Calculated properties

## rock-salt InN in Fm-3m
WC results
cell volume (8 atoms): 102.7 Å³
volume per atom: 12.84 Å³

## Ta3WC3 in R3m
PBEsol results
unit cell volume (hexagonal axes, 21 atoms): 248.6 Å³

## K2FePu3O12 in C2/m
r2SCAN results
volume of the conventional unit cell: 615.2 Å³
number of formula units Z: 2
volume per atom: 17.09 Å³

## Hf3ZrIr4Sb4 in P-42m
PBEsol results
volume of the unit cell: 253.4 Å³
number of formula units Z: 1
volume per atom: 21.11 Å³

## Sn5Ge3 in P-43m
PBEsol results
cell volume: 240.1 Å³
number of formula units Z: 1

## Mg2Cd2Te3Se in Cm
r2SCAN+rVV10 results
unit cell volume: 515.5 Å³
number of formula units Z: 2

## Sc6Zn5Sn in Cmmm
r2SCAN+rVV10 results
unit-cell volume: 454.2 Å³
number of atoms in the cell: 24

## Sr6Ir3Zn2Cd in Cm
HSE06 results
volume of the conventional unit cell: 821.5 Å³
number of formula units Z: 2
volume per atom: 34.23 Å³